orthorhombic Ba2FeInO5 (Cmc2_1) by r²SCAN+U → average volume per atom 15.9 Å³ per atom
Zr3CrMn8 (P1) by r²SCAN → μ_Cr -3.45 μB
orthorhombic C16H20S2 (C222_1) by HSE06 → calculated direct gap Eg^dir 2.76 eV, calculated band gap with SOC 2.76 eV
monoclinic Ge2S3Se (Pm) by r²SCAN (remark: doubtful: it includes the strain energy of another functional's geometry) → formation energy per atom -0.23 eV/atom
orthorhombic MnSnSb2O8 (Cmmm), evaluated at temperature T = 300 K by r²SCAN+U → median mean free path (MFP) of heat-conducting phonons 73 nm, median heat-carrier speed 3.7 km/s, median lifetime of heat-carrying phonons 19 ps
monoclinic CuBSeS (Cc), F dopant on a S site by r²SCAN with HSE06 band edges (remark: further charges may be stable) → ZPL energy for hole capture by the -1 charge state 1.28 eV, lattice relaxation energy for hole capture by the -1 charge state 0.47 eV, emission peak energy for radiative hole capture in charge state -1 0.81 eV, spectral width of the emission at T = 300 K (h⁺ capture, initial q = -1) 0.38 eV
cubic Sc3PbB (Pm-3m) by r²SCAN → K0 84 GPa
orthorhombic La4Pt3Ga (Pmm2) by r²SCAN → C_abs/V of a small sphere in water (400–700 nm) 19 μm²/μm³, C_abs/V of a small sphere in water (700–1350 nm) 7.0 μm²/μm³
α-MnMoO4-type CrVO4 (C2/m) by r²SCAN → K0 164 GPa [experiment: CrVO4 (CrVO4-type, Cmcm): bulk modulus 63 GPa]
orthorhombic BaHfSe3 (Pnma) by r²SCAN → formation energy per atom -1.93 eV/atom
hexagonal ErMgAg (P-62m) by r²SCAN → density of states at the Fermi energy 0.76 per eV per atom
monoclinic LiBi2PtO6 (P2_1/c) by r²SCAN → absolute value of the nuclear quadrupole coupling constant of bismuth 84.2 MHz, highest Bi NQR frequency 13.2 MHz
Cd2ZnO3 (Imm2), electrons by r²SCAN + spin-orbit coupling (remark: The undoped crystal's own electrons and holes change the coefficient by 10 μV/K or more up to 10¹⁸ per cm³ at 600 K and up to 10¹⁹ at 900 K, and the second set's often at heavier doping and lower temperature too. Those values hang on the gap, and on giving electrons and holes the same relaxation time. r2SCAN usually makes a gap too narrow. HSE06 gives these bands a gap of 1.25 eV) → thermopower S with 1e+18 carriers/cm³ at 900 K -109 μV/K, thermopower S with 1e+19 carriers/cm³ at 900 K -121 μV/K, thermopower S with 1e+20 carriers/cm³ at 900 K -75 μV/K
tetragonal CaMnO2 (P4/mmm) by r²SCAN+U → net magnetic moment μ 0.00 μB/atom
Sr5Bi2Te2 (P21) by HSE06 → calculated band gap 1.63 eV
orthorhombic CaNiPd (Imma) by r²SCAN → reflectance at a wavelength of 450 nm 51 %, reflectance at a wavelength of 550 nm 53 %, reflectance at a wavelength of 633 nm 60 %, reflectance at a wavelength of 650 nm 60 %
tetragonal Ti2TaWN4 (I4/mmm) by MACE-MPA-0 (machine-learned potential) → average volume per atom 10.0 Å³ per atom
tetragonal Hf2Ge (I4/mcm) by HSE06 → softest optical mode frequency at q = 0 (negative if unstable) 80.50 1/cm
tetragonal TiPt (P4/mmm) by MS-PBEl (remark: doubtful: it includes the strain energy of another functional's geometry) → formation energy per atom -1.00 eV/atom
cubic Sr4P2Te (Fd-3m) by r²SCAN+rVV10 → ratio of bulk modulus to shear modulus 5.61, longitudinal sound velocity 3.52 km/s, shear wave velocity 1.34 km/s, average acoustic velocity 1.52 km/s, Debye temperature θD 133 K, minimum lattice thermal conductivity 0.30 W m⁻¹ K⁻¹
Sc2Sb (P4/nmm) by BEEF-vdW → formation energy per atom -0.74 eV/atom
monoclinic BiIn2SbTe4 (P2/m) by r²SCAN+rVV10 → interband imaginary permittivity ε″ at 3 eV 12, interband imaginary permittivity ε″ at 5 eV 2.2
orthorhombic TiZnSn (Amm2) by r²SCAN → ε′(633 nm) 6.4, imaginary relative permittivity (2nk) at 633 nm 21
trigonal MnPdPtO6 (P-31c), moments aligned ferromagnetically by r²SCAN → net magnetic moment μ 0.33 μB/atom
rhombohedral MgSnO3 (R3c), Al dopant on a Mg site, Δμ at the growth limit of lowest defect ΔHf by r²SCAN with HSE06 band edges → E_form at the VBM (q = +1) -2.87 eV, E_form at the VBM (q = 0) 1.24 eV
rhombohedral Sc3GaO6 (R-3), O vacancy, site (0.03, 0.21, 0.4), multiplicity 18, Wyckoff letter f by r²SCAN with HSE06 band edges (remark: further charges may be stable) → number of unpaired electrons (q = +2) 0.00, number of unpaired electrons (q = +1) 1, number of unpaired electrons (q = 0) 0.00
tetragonal RbNa2AsS4 (I-42m) by r²SCAN+rVV10 → ratio of bulk modulus to shear modulus 2.59, longitudinal sound velocity 3.82 km/s, shear wave velocity 1.93 km/s, average acoustic velocity 2.16 km/s, Debye temperature θD 216 K, minimum lattice thermal conductivity 0.48 W m⁻¹ K⁻¹
FeGa2Se3S (P1) by r²SCAN → linear pressure coefficient of Eg -12.6 meV/GPa, calculated band gap volume deformation potential 0.54 eV, calculated slope of the minimum direct gap vs. ln(V/V0) 0.45 eV, normalized volume derivative of the magnetic moment, (V/M)(dM/dV) 0.08, bulk modulus 42.9 GPa
triclinic Nb2Se9 (P-1), Nb vacancy, most favourable growth environment for this defect, position 2i, (x, y, z) = (0.41, 0.4, 0.36) by r²SCAN+rVV10 with HSE06 band edges (remark: further charges may be stable) → defect formation energy at mid-gap 1.43 eV
2H-VTe2 (P6_3/mmc) by r²SCAN+rVV10 → ρλ along the worst axis 59.4 ×10⁻¹⁶ Ω m²
monoclinic Ga2AlB5N8 (Pm), neutral B vacancy (site 2 of 5), supercell size: 32 atoms by r²SCAN+D3(BJ)-ATM → net magnetic moment of the simulation cell (spin only) 1 μB, max. atomic spin moment ms 0.434 μB
Sc2VMoC4 (R-3m) by PBEsol with the coupling to phonons → Sommerfeld coefficient 7.24 mJ/(mol K²)